Ca in Ga21In15N36 (800 nm thick, doping 4E17 cm-3)
functional: VASP (HSE06 on PBE+U geometries)
defect level (VBM = 0): 0.4753 eV
common logarithm of the Shockley–Read–Hall recombination lifetime: -5.83 s
Voc: 1.49 V